DFT results

Ce6CdSi2S14 [P3] by HSE06 hybrid DFT => computed energy band gap 2.7 eV
HfNi$_{6}$Ge$_{4}$ [No. 187], neutral vacant Ge site (Va$_\text{Ge}$) (6-fold site), simulation box of 33 atoms by r2SCAN meta-GGA => electronic DOS in a window of about ±0.4 eV centered on the Fermi energy 0.529 states/eV per atom
SmPd2Ge2 (samarium palladium germanide) [I4/mmm] by r2SCAN meta-GGA => 450 nm reflectance 37 %, 550 nm reflectance 42 %, 633 nm reflectance 53 %, 650 nm reflectance 55 %
GaCoCuO$_{4}$ [No. 74] by r2SCAN+U (remark: One compound that might be among its lowest competing phases, Cu5Co19O32 (structure by analogy, space group R3m, with 56 atoms in its primitive cell), went uncalculated, so the energy above the hull may be too low) => hull distance 27 meV atom⁻¹
Pt$_{3}$Rb$_{2}$S$_{4}$ [No. 69], Pt self-interstitial (Pt$_\text{i}$) by r2SCAN+rVV10 with HSE06 band edges => free-to-bound emission linewidth at 300 K (electron capture in charge state +1) 0.27 eV
Y$_{4}$SbAsS$_{2}$ [No. 10] by r2SCAN meta-GGA (remark: metallic, and in good metals electrons carry most of the heat) => K/μ 1.55, longitudinal wave speed c$_{L}$ 5.36 km/s, shear-wave speed c$_{s}$ 3.16 km/s, Debye sound velocity v$_{D}$ 3.50 km/s, T$_{D}$ 360 K, minimum lattice thermal conductivity κ$_{min}$ 0.78 W/m·K
SnNi$_{2}$Ti$_{2}$ [No. 127] by r2SCAN meta-GGA => modulus of rigidity 72.3 GPa, Young's modulus of elasticity 188 GPa, transverse contraction ratio 0.30, density 7.48 g cm⁻³, K 157 GPa, universal anisotropy factor A$_{U}$ 0.13
Pd$_{2}$IrCr [No. 123] by r2SCAN meta-GGA => CIE L* 85, CIELAB a* 3, colour coordinate b* 3, C* value in CIELAB color space 4
Pd$_{2}$AgF$_{5}$ [No. 12] by r2SCAN meta-GGA => hull distance 56 meV atom⁻¹, cohesive energy 3.24 eV/atom, density 6.03 g cm⁻³
PdMgSrGe$_{2}$ [No. 119] by WC => electronic DOS in a window of about ±0.4 eV centered on the Fermi energy 0.367 states/eV per atom
TaMnFeAl [F-43m] by r2SCAN meta-GGA => CIE L* 75, CIELAB a* 4, colour coordinate b* 0.00, C* value in CIELAB color space 4
C3H4EuN4O3 [P21/c] by r2SCAN+rVV10 => nearest-neighbour bond length d(N–H) 1.01 Å, nearest-neighbour bond length d(C–N) 1.19 Å, nearest-neighbour bond length d(C–O) 1.21 Å, nearest-neighbour bond length d(Eu–O) 2.53 Å
Ir$_{2}$GdB$_{2}$ [No. 70] by r2SCAN meta-GGA => modulus of rigidity 52.1 GPa, Young's modulus of elasticity 144 GPa, transverse contraction ratio 0.38, density 12.7 g cm⁻³, K 207 GPa, universal anisotropy factor A$_{U}$ 3.4
TiSrNaF$_{6}$ [No. 19] by r2SCAN+U => saturation magnetic polarisation J$_{s}$ 0.088 T
EuRbSiS$_{4}$ [No. 19], calculated at 300 K by r2SCAN+rVV10 => lattice thermal conductivity 0.80 W/m·K, lattice thermal conductivity without isotope scattering 0.81 W/m·K, lattice thermal conductivity including grain-boundary scattering (100 nm grains) 0.64 W/m·K, thermal diffusivity due to phonons 0.57 mm²/s, volumetric specific heat at constant volume 1.42 MJ/(m³ K), heat-capacity-weighted phonon–phonon linewidth in per cent of frequency 2.6
Te2O3F2 [P-1], Al on Te's site, site 2i at 0.12 0.4 0.22, in the growth that favours it most by r2SCAN+rVV10 with HSE06 band edges (remark: further charges may be stable) => energy of defect formation with the Fermi level at the gap centre 2.37 eV
Ti$_{2}$CrNa$_{2}$S$_{6}$ [No. 12] by r2SCAN shifted to the HSE06 gap => long-wavelength limit of the optical refractive index n$_{∞}$ 2.82, high-frequency dielectric constant ε$_{∞}$ 7.93, refractive index at 589 nm 2.66, long-wavelength refractive-index anisotropy 0.715, birefringence at 589 nm 0.773, direct absorption onset at α = 1 μm⁻¹ 1.43 eV
NdNiO3 [Pnma] by r2SCAN+U => λ$_{dip}$ (reflectance) 480 nm, reflectance R(λ$_{dip}$) 11 %
GaNbMn$_{2}$ [No. 225] by r2SCAN+rVV10 => largest site-resolved magnetic moment 3.37 μB, saturation magnetic polarisation J$_{s}$ 1.08 T, magnitude of the spin polarization at the Fermi level 5 %, energy advantage of parallel spin alignment over the best alternative arrangement 91 meV per magnetic atom
Au$_{4}$MgSc [No. 12] by r2SCAN meta-GGA => EFG V$_{zz}$ (Sc) -0.91 ×10²¹ V/m², asymmetry parameter of the electric field gradient at Sc 0.72, Sc quadrupolar coupling magnitude 4.87 MHz, maximum scandium nuclear quadrupole resonance (NQR) frequency 0.986 MHz, EFG V$_{zz}$ (Mg) -0.30 ×10²¹ V/m², asymmetry parameter of the electric field gradient at Mg 0.21
Fd-3m Bi2Ru2O7(100) on Pnma NiSi(001) by r2SCAN+rVV10 => work of separation (WoS) 3.46 J m-2, shortest interatomic distance across the interface 1.61 Å
Nb3S4 [P63/m], Nb and S on each other's sites, charge: 0 by r2SCAN meta-GGA => close anti-site pair energy 7.76 eV
Am2ZrTiO6 [I4/m] by r2SCAN+U => density of states at the Fermi level 0.081 per eV per atom
In$_{2}$Zn$_{5}$Ba$_{3}$O$_{11}$(110) [No. 216], outermost layer ZnO$_{2}$ (out of Zn$_{3}$InO$_{6}$), subsurface 2 Ba, O, Zn$_{2}$InO$_{4}$ (out of Zn$_{3}$InO$_{6}$) and Ba$_{2}$Zn$_{4}$In$_{2}$O$_{8}$, from the bulk band edges by HSE06 hybrid DFT => surface electron affinity (EA) 2.7 eV
PuI$_{3}$ [No. 63], 2D sheet, 1 monolayer by rVV10+U => highest spin magnetic moment among all atomic sites 4.894 μB
SnSiS$_{3}$(110) [No. 14], outermost layer S (out of 3 S), subsurface S, S (out of SnS), Si, Si, S, Sn (out of SnS), 2 S (out of 3 S) and Sn, from the bulk band edges by HSE06 hybrid DFT => surface IP 6.5 eV
Ag$_{5}$PO$_{4}$Se [No. 129], O self-interstitial (O$_\text{i}$) by HSE06 hybrid DFT => ε(0/+1) − E$_{v}$ 0.06 eV, E$_{c}$ − ε(0/+1) 1.29 eV
Ag$_{2}$S$_{3}$ [No. 43] by a photovoltaic cell's simulation (drift-diffusion, with HSE06's gap and AMSET on r2SCAN's bands) (remark: relaxed again to a c axis 9% shorter than its try's) => monochromatic cell efficiency η at 405 nm 51.3 %, fill factor under 405 nm laser illumination 89 %, J$_{sc}$/P$_{in}$ (405 nm laser) 323 mA/W, open-circuit voltage (V$_{OC}$) at a laser wavelength of 405 nm 1.79 V
chalcopyrite CdSiAs$_{2}$, As on the Si site (As$_\text{Si}$) by r2SCAN with HSE06 band edges => zero-phonon line energy E$_{ZPL}$ for capture of a hole by the defect with charge 0 1.01 eV, Franck–Condon relaxation energy on hole trapping by the 0 charge state 0.15 eV, average phonon energy ⟨ħω⟩ for hole trapping at a defect of charge 0 28 meV, lower-bound estimate of the Huang–Rhys parameter S for hole trapping in charge state 0 5.2, classical barrier height E$_{b}$ for nonradiative h⁺ capture at q = 0 1.29 eV, emission peak energy for radiative hole capture in charge state 0 0.86 eV
Al$_{2}$Cu$_{2}$ZnS$_{6}$ [No. 1] by r2SCAN meta-GGA => density 3.362 g cm⁻³, ⟨d$_{NN}$⟩ 2.242 Å, lattice parameter a 6.407 Å, b-axis length 6.410 Å, c lattice constant 7.083 Å, average distance from the S site to its first coordination shell 2.275 Å
V$_{2}$Gd$_{5}$O$_{12}$ [No. 5], calculated at 600 K by r2SCAN+U => size of cubic forces relative to harmonic forces in per cent for classical thermal motion 21, percentage of the inverse lifetime of heat-carrying phonons due to four-phonon collisions 9, coherence contribution to lattice thermal conductivity in percent 20
CrPdO$_{2}$ [No. 166] by r2SCAN+U => EFG V$_{zz}$ (Cr) 1.62 ×10²¹ V/m², asymmetry parameter of the electric field gradient at Cr 0.19, Cr quadrupolar coupling magnitude 5.89 MHz, maximum chromium nuclear quadrupole resonance (NQR) frequency 2.96 MHz, EFG V$_{zz}$ (O) 5.02 ×10²¹ V/m², asymmetry parameter of the electric field gradient at O 0.03